* SnSiO<sub>3</sub> [P2/c, no. 13]: r2SCAN rms displacement along one axis at 0 K (Sn) 0.041 Å, rms displacement along one axis at 0 K (Si) 0.042 Å, rms displacement along one axis at 0 K (O) 0.061 Å
* amorphous Ge21Sn12Se67: r²SCAN+rVV10 (remark: a learned potential made the glass) density 4.478 g/cm³, Young's modulus 17.438 GPa, mean coordination 2.630, mean bond length 2.445 Å, formation energy -0.230 eV/atom